Calculated properties

We ran PBE on monoclinic triiron tetraselenide [C2/m] and found that its unit-cell volume is 229.0 Å³ and its number of formula units Z is 2.

When tetragonal LaYV2O8 [I-4m2] is calculated with PBEsol, the conventional cell volume is 336.5 Å³ and the number of atoms in the cell is 24.

We ran PBEsol on tetragonal Li3Au4Zn [P4/mmm] and found that its unit cell volume (Z = 1) is 116.6 Å³.

We ran r2SCAN on BaPa2O6 [Pnma] and found that its unit cell volume (36 atoms) is 624.6 Å³ and its volume per atom is 17.35 Å³.

When TiRu4In [F-43m] is calculated with MS-B86bl, the cell volume is 374.7 Å³ and the number of formula units Z is 4.

When trigonal platinum diselenide [P-3m1] is calculated with r2SCAN0 (remark: it relaxed far from the starting structure), the unit-cell volume (Z = 1) is 70.65 Å³.

When orthorhombic BaIrS2 [Cmcm] is calculated with HSE06, the conventional cell volume is 396.1 Å³ and the number of atoms in the cell is 16.

We ran r2SCAN on monoclinic Sc2CoSi2 [C2/m] and found that its unit-cell volume (20 atoms) is 321.0 Å³.